First-principles data

When Ag2CdSiTe3Se in Cm, no. 8 is calculated with hybrid DFT (HSE06), the B (HSE06) is 43.4 GPa, the G_HSE06 is 16 GPa and the Young's modulus E from the HSE06 hybrid functional is 42 GPa.